At the r²SCAN level, WCr2Ga in P4/mmm shows a Fermi-level density of states of 0.18 per eV per atom.
At the r2SCAN+rVV10 level, Tl2InSbBr6 in R3 shows an electron occupation of the 5s subshell per antimony atom of 1.9, an occupied Sb 5s band center relative to the valence band maximum of -8.44 eV, an electron occupation of the 5p subshell per antimony atom of 2.2, an electron occupation of the 4p subshell per bromine atom of 5.3 and an occupied Br 4p band center relative to the valence band maximum of -2.71 eV.
At the r2SCAN+rVV10 and r2SCAN level, Mg2Al2Se3S2 in P-3m1 shows an averaged LO-phonon energy ELO of 42 meV.
At the a learned potential, on slabs that it relaxed and DFT didn't level, stannite Cu2ZnSiTe4 in I-42m (face: (1 1 0)) shows a ⟨γ⟩_Wulff (MLIP-relaxed slabs, not DFT-relaxed) of 0.54 J m⁻², a fractional contribution of the dominant facet family to the Wulff surface area, using MLFF-relaxed rather than DFT-relaxed slabs of 34 %, a flatness of the equilibrium crystal shape from slabs relaxed with a machine-learning potential rather than DFT of 1.2, a Wulff shape elongation (MLIP-relaxed slabs, no DFT relaxation) of 1, a sphericity of the equilibrium crystal shape from slabs relaxed with a machine-learning potential rather than DFT of 0.95 and an area fraction of {110} facets in the Wulff shape (MLIP-relaxed slabs, no DFT relaxation) of 0.00 %.